At the r²SCAN+rVV10 level, CsAu2AsS4 in I222 shows a c-axis electron effective mass of 1.1 m_0, an electron effective mass along b of 1.3 m_0 and an a-axis electron effective mass of 2.7 m_0.
According to r²SCAN, LiTlPu2O8 in Cmmm has a c-axis electron effective mass of 2.1 m_0, an electron effective mass along b of 8.5 m_0 and an a-axis electron effective mass of 14 m_0.
According to r²SCAN+rVV10, RbLuSe2 in P63/mmc has a me* in the ab plane of 0.46 m_0 and a c-axis electron effective mass of 0.63 m_0.
At the r²SCAN level, Bi2(SO4)3 in P21/c shows an electron effective mass along an axis tilted 2 degrees from [10−1] of 1.4 m_0, an electron effective mass along b of 2.5 m_0 and a me* (24° from a*) of 3.8 m_0.
At the r²SCAN level, InPO4 in I41/amd shows a me* in the ab plane of 0.39 m_0 and a c-axis electron effective mass of 0.34 m_0.
According to r²SCAN+rVV10, Sr2MgBiSb in Cmc21 has an a-axis electron effective mass of 0.14 m_0, a c-axis electron effective mass of 0.73 m_0 and an electron effective mass along b of 0.81 m_0.
According to r²SCAN+rVV10, Zn2Sn2Sb3As in C2 has an electron effective mass along a direction 19° from [100] of 0.024 m_0, an electron effective mass along b of 0.030 m_0 and an electron effective mass at 19° from the normal to the ab plane of 0.044 m_0.
At the r²SCAN+rVV10 level, K2CaSnSe4 in I-42m shows a me* in the ab plane of 0.46 m_0 and a c-axis electron effective mass of 0.35 m_0.
According to r²SCAN+rVV10, C16H12O2S2 in P21/c has an a-axis electron effective mass of 1.2 m_0 and an electron effective mass along b of 37 m_0.
According to r²SCAN+rVV10, PbLu2Te4 in P2/m has an electron effective mass along b of 0.27 m_0, an effective electron mass along a* of 0.49 m_0 and a c-axis electron effective mass of 0.94 m_0.
According to r²SCAN, UTiNb2O10 in Fddd has an a-axis electron effective mass of 25 m_0.
According to r²SCAN+rVV10, AuAsSe in P21/c has an electron effective mass along an axis tilted 2 degrees from [101] of 0.11 m_0, an electron effective mass along an axis tilted 2 degrees from [10−1] of 0.27 m_0 and an electron effective mass along b of 0.44 m_0.
At the r²SCAN+U level, SrCr2O4 in Pnma shows an electron effective mass along b of 1.4 m_0, a c-axis electron effective mass of 2.1 m_0 and an a-axis electron effective mass of 9.8 m_0.
At the r²SCAN+U level, CdVO3 in Pnma shows an electron effective mass along b of 1.3 m_0 and a c-axis electron effective mass of 2.9 m_0.
According to r²SCAN+rVV10, C17H19ClN2S in Pc has an electron effective mass along a direction 11° from [100] of 2.8 m_0 and an electron effective mass at 11° from the normal to the ab plane of 3.7 m_0.
At the r²SCAN+rVV10 level, C12H13ClN2O3 in P21 shows an electron effective mass along b of 6.4 m_0.
According to r²SCAN, SrAlNbO5 in C2/c has a conduction-band effective mass at 4° from the c axis of 0.64 m_0, a me* (4° from a*) of 9.8 m_0 and an electron effective mass along b of 11 m_0.
At the r²SCAN+rVV10 level, PaCl4F in I4/m shows a c-axis electron effective mass of 45 m_0.
According to r²SCAN, Ra2LaNbO6 in C2/m has an electron effective mass along b of 0.61 m_0, a conduction-band effective mass at 4° from the c axis of 0.63 m_0 and a me* (4° from a*) of 1.6 m_0.
According to r²SCAN+rVV10, Tl3PrS3 in P21/m has an electron effective mass along b of 0.25 m_0, an electron effective mass at 15° from the normal to the ab plane of 0.30 m_0 and an electron effective mass along a direction 15° from [100] of 0.60 m_0.
According to r²SCAN+U+rVV10, Rb2KVI6 in R-3 has a me* in the ab plane of 9.5 m_0 and a c-axis electron effective mass of 45 m_0.
According to r²SCAN+rVV10, Ca4PCl5 in C2/m has an electron effective mass along b of 0.34 m_0, a c-axis electron effective mass of 0.44 m_0 and an effective electron mass along a* of 11 m_0.
According to r²SCAN+rVV10, β-KrF2 in P42/mnm has a me* in the ab plane of 0.85 m_0 and a c-axis electron effective mass of 12 m_0.
At the r²SCAN+rVV10 level, C6H6CuIN2O in P21/c shows an electron effective mass along b of 19 m_0 and an electron effective mass along a direction 13° from [100] of 45 m_0.